We ran DFT (r2SCAN) on Mn₂ThSi₂ (I4/mmm) and found that its unit cell volume (10 atoms) is 176.5 Å³.

When In2AlP2Sb (I-4m2) is calculated with DFT (r2SCAN), the unit cell volume is 318.3 Å³ and the number of formula units Z is 2.